- barium cuprate (Cmcm): r2SCANh magnetic moment 0.00 μB per formula unit
- In2Ge2Te5 (R-3m): r2SCAN+rVV10 magnetic moment 0.00 μB per formula unit
- K3LiU2Te6 (potassium lithium uranium telluride) (C2/m): r2SCAN+rVV10 magnetic moment 4.00 μB per formula unit
- Sr2YAlO5 (strontium yttrium aluminum oxide) (C2/m): r²SCAN magnetic moment 0.00 μB per formula unit
- V2TiS4Se2 (P-3m1): vdW-DF2 (remark: another spin order may be lower) magnetic moment 2.04 μB per formula unit
- chromium tantalate (I4_1md): r2SCAN+U magnetic moment 0.00 μB per formula unit
- CoSnF6 (cobalt tin fluoride) (R-3): PBE magnetic moment 0.00 μB per formula unit
- ScTi2FeO6 (scandium titanium iron oxide) (R3): r²SCAN (remark: another spin order may be lower) magnetic moment 3.0 μB per formula unit